DFT results

| Crystal | Space group | System | Functional | Mean absolute spin magnetic moment within Cr atomic spheres [Bohr magnetons] |
|---|---|---|---|---|
| Sr2V0.25Cr0.75O4 | I4/mmm | random alloy | r²SCAN+U | 1.84 |